Simulation summary

Formula  Symmetry  Theory  Result
SrB2O3F2  P321  HSE06  atomic volume 10 Å³/atom
Ca2ReO4  I4/mmm  MACE-MPA-0 (machine-learned potential)  atomic volume 13 Å³/atom
Cs2 Pt1 Se2  Immm  r2SCAN+rVV10  hull distance 0.0 meV/atom; cohesive energy E_c 3.70 eV atom⁻¹; density ρ 6.52 g/cc; formation energy with SOC -1.073 eV atom⁻¹
Sr3Ga2As4  C2/c  HSE06  electronic part of the relative permittivity (ε_el) 8.89; refractive index 2.98; n_max − n_min 0.207; normal-incidence reflectance below the band gap 0.248; electronic contribution to the polarizability 41.5 Å³ per formula unit